Computed values

crystal; symmetry; method; remark; magnetic moment [μB per formula unit]
CdB₂O₄ (cadmium metaborate); Pc, No. 7; r2SCAN; -; 0.00
SnZnCu₂TeSe₃; Cm, No. 8; HSE06+D3; -; 0.00
MnCuO₂; C2/m, No. 12; r2SCAN+U+rVV10; -; 0.00
Pt₂PuSi₂; P4/nmm, No. 129; PBEsol+SOC; not the ground state; 4.74
AlMn₂NaO₆; Cmcm, No. 63; r2SCAN+rVV10; the magnetic order is undecided; 0.00
alpha-ThSi2-type lanthanum disilicide; -; r2SCAN; -; 0.00
Al₂CoFe₄; R-3m, No. 166; PBEsol; -; 7.54
UNa₂S₃; C2/m, No. 12; rVV10; -; 2.00
K2Nd18Te21; P-3; r2SCAN+rVV10; 4f moments left out; 0.00
Na3Zn2O4; Pnnm; r2SCAN+rVV10; the magnetic order is undecided; 0.00
InCuTi; P6₃/mmc, No. 194; r2SCAN; -; 0.00
Cd₂Pd; Pnma, No. 62; r2SCAN; -; 0.00